First-principles data

| Compound | Space group | Theory | Result |
|---|---|---|---|
| Sr2ZnBiAs | Cmc21 | r2SCAN+rVV10 | rms vibrational amplitude of Bi in the a direction at 298 K 0.097 angstrom; root-mean-square displacement of bismuth atoms along b at 298 K 0.105 angstrom; rms thermal displacement of Bi atoms parallel to c at 298 K 0.110 angstrom; rms vibrational amplitude of As in the a direction at 298 K 0.090 angstrom; root-mean-square displacement of arsenic atoms along b at 298 K 0.109 angstrom; rms thermal displacement of As atoms parallel to c at 298 K 0.101 angstrom |
| SrGe2O5 | Cmce | DFT (r2SCAN) | rms vibrational amplitude of O in the a direction at 298 K 0.082 angstrom; root-mean-square displacement of oxygen atoms along b at 298 K 0.079 angstrom; rms thermal displacement of O atoms parallel to c at 298 K 0.084 angstrom |
| NaSr3NbO6 | R-3c | DFT (r2SCAN) | rms thermal displacement of Na atoms parallel to c at 298 K 0.077 angstrom; square root of the mean-square displacement (MSD) of Na along an axis normal to c at 298 K 0.111 angstrom; rms thermal displacement of Sr atoms parallel to c at 298 K 0.078 angstrom; square root of the mean-square displacement (MSD) of Sr along an axis normal to c at 298 K 0.080 angstrom; rms thermal displacement of Nb atoms parallel to c at 298 K 0.063 angstrom; square root of the mean-square displacement (MSD) of Nb along an axis normal to c at 298 K 0.062 angstrom |
| MgIn6WO12 | P-1 | r2SCAN+U | rms vibrational amplitude of Mg in the a direction at 298 K 0.070 angstrom; root-mean-square displacement of magnesium atoms along b at 298 K 0.073 angstrom; rms thermal displacement of Mg atoms parallel to c at 298 K 0.072 angstrom; rms vibrational amplitude of In in the a direction at 298 K 0.066 angstrom; root-mean-square displacement of indium atoms along b at 298 K 0.066 angstrom; rms thermal displacement of In atoms parallel to c at 298 K 0.065 angstrom |